Computed values

According to r2SCAN+U+rVV10 shifted to the HSE06 gap, HgNpVI$_{6}$ (P312) has a refractive index at long wavelengths of 2.28, an electronic permittivity of 5.22, a refractive index at 589 nm of 2.18, a birefringence at long wavelengths of 0.043, a birefringence at 589 nm of 0.014 and an onset of direct absorption at 1 per μm of 1.35 eV.
According to SG4, RbAlBiH (P3m1) has a hole mass (harmonic mean over directions) of 0.099 m_e, a shear modulus (Hill average) of 14.62 GPa, a Young's modulus (Hill average) of 36.39 GPa, an elastic constant C11 of 61.93 GPa and an elastic constant C12 of 19.96 GPa.